Simulation summary

formula	space group	functional	result
BiNiTaO₆	P4₂nm	r²SCAN+U	rms displacement at 298 K (Bi, c) 0.055 Å; rms displacement at 298 K (Bi, perpendicular to c) 0.066 Å; rms displacement at 298 K (Ni, c) 0.061 Å; rms displacement at 298 K (Ni, perpendicular to c) 0.070 Å; rms displacement at 298 K (Ta, c) 0.057 Å; rms displacement at 298 K (Ta, perpendicular to c) 0.067 Å
Mg₂InSbN₄	Pmn2₁	r²SCAN	rms displacement at 298 K (Mg, a) 0.074 Å; rms displacement at 298 K (Mg, b) 0.072 Å; rms displacement at 298 K (Mg, c) 0.077 Å; rms displacement at 298 K (In, a) 0.066 Å; rms displacement at 298 K (In, b) 0.072 Å; rms displacement at 298 K (In, c) 0.072 Å
Cu3InO6	Cmmm	r²SCAN	rms displacement at 298 K (O, a) 0.070 Å; rms displacement at 298 K (O, b) 0.071 Å; rms displacement at 298 K (O, c) 0.078 Å
LaTaO4	P2/c	r²SCAN	rms displacement at 298 K (O, a) 0.082 Å; rms displacement at 298 K (O, b) 0.084 Å; rms displacement at 298 K (O, c) 0.084 Å